Q: What does DFT (PBEsol) give for RhNiAuZn in F-43m (remark: another spin order may be lower)?
A: The magnetic moment is 0.64 μB per formula unit.

Q: What does BEEF-vdW give for Sr6AlFeO2 in Fm-3m (remark: another spin order may be lower)?
A: The magnetic moment is 0.99 μB per formula unit.

Task: estimate the r2SCAN+rVV10 result for CsPb in I41/acd.
Answer: magnetic moment 0.00 μB per formula unit

Task: estimate the DFT (r2SCAN) result for PtSnO4 in P2/m.
Answer: magnetic moment 0.00 μB per formula unit